## Ag3ZrCl7 (Cm)
r2SCAN+rVV10 results
volume of the conventional unit cell (Z = 2): 565.8 Å³

## orthorhombic ordered W0.5Mo0.5 (Cmmm)
PET-OMat-S (machine-learned potential) results
volume of the conventional unit cell: 63.94 Å³
number of atoms in the cell: 4

## trigonal Hf5NbC3 (P31m)
PET-OMat-S (machine-learned potential) results
volume of the conventional unit cell: 145.3 Å³
number of atoms in the cell: 9

## tetragonal potassium bifluoride
BEEF-vdW results
volume of the conventional unit cell (16 atoms): 238.2 Å³

## orthorhombic RbKBa5Nb8O26 (Imm2)
r2SCAN results
volume of the conventional unit cell (Z = 2): 1237 Å³
volume per atom: 15.09 Å³

## trigonal MgCuO2 (P3m1)
PBE results
volume of the conventional unit cell (16 atoms): 191.4 Å³

## Hf2ZrTiO8 (Pm)
SevenNet-0+D3(BJ) (machine-learned potential) results
volume of the conventional unit cell: 135.1 Å³
number of formula units Z: 1

## rhombohedral Ge2Si7Cl (R-3m)
r2SCAN+rVV10 results
volume of the conventional unit cell (hexagonal axes): 1288 Å³
number of atoms in the cell: 60

## monoclinic TaNb2N3 (Cm)
PET-MAD-S 1.6 (machine-learned potential) results
volume of the conventional unit cell (Z = 2): 130.5 Å³
volume per atom: 10.87 Å³

## hexagonal FeGe (P6/mmm)
PET-OMat-S (machine-learned potential) results
volume of the conventional unit cell: 86.39 Å³
number of atoms in the cell: 6

## TaF3 (Immm)
rev-vdW-DF2 results
volume of the conventional unit cell: 103.0 Å³
number of formula units Z: 2

## trigonal Hf6O2N (P-31m)
r2SCAN results
volume of the conventional unit cell (Z = 1): 138.2 Å³